{"formula": "TiZn₃ deposited on GaN(0001̄)", "xc": "r²SCAN", "interface energy per unit area [J m-2]": 0.36}